PET-OMat-S (machine-learned potential) predicts that MgNdPtGe2 (I-4m2) has a softest optical mode frequency at q = 0 (negative if unstable) of 69.21 cm⁻¹.